NNa₂O₂P in Cmc2₁ / DFT (r2SCAN) / energy above hull 0.0 meV/atom / cohesive energy 4.53 eV/atom / density 2.73 g/cm³
BeSe₂Zn in P4̄m2 / DFT (r2SCAN) / energy above hull 27 meV/atom / cohesive energy 3.45 eV/atom / density 4.85 g/cm³
MgSe₂Zn in I4̄2d / r2SCAN+rVV10 / energy above hull 25 meV/atom / cohesive energy 3.35 eV/atom / density 4.25 g/cm³
BrF₄Pb₂Tl in P4/mmm / DFT (r2SCAN) / energy above hull 48 meV/atom / cohesive energy 3.68 eV/atom / density 7.46 g/cm³ / formation energy with spin-orbit coupling -2.002 eV/atom